monoclinic Y2IrO6 in P21/c, at 300 K; DFT (r2SCAN); κ-weighted median phonon group velocity for transport along the most conductive direction 2.4 km s⁻¹; median lifetime of heat-carrying phonons along the direction of highest thermal conductivity 14 ps
SiAs4Se8 in F-43m, Se vacancy, site 16e at 0.62 0.62 0.62, in the growth that favours it most; r²SCAN+rVV10 with HSE06 band edges (remark: further charges may be stable); E_form (EF at midgap) 1.00 eV